Al2ZnTe2Se2 [C2, no. 5], calculated at 600 K by r2SCAN+rVV10 -> lattice contribution to the thermal conductivity along a within one grain of size 100 nm 2.4 W/(m·K), single-grain lattice thermal conductivity κl (b axis, 100 nm grain) 2.1 W/(m·K), single-grain lattice thermal conductivity κl (c axis, 100 nm grain) 2.2 W/(m·K)
barium tungstate (001)/strontium bismuth tantalate (100) by r2SCAN+rVV10 with HSE06 band edges -> valence band discontinuity ΔEv (positive if higher in BaWO4) -0.62 eV, conduction band discontinuity ΔEc (positive if higher in BaWO4) 1.86 eV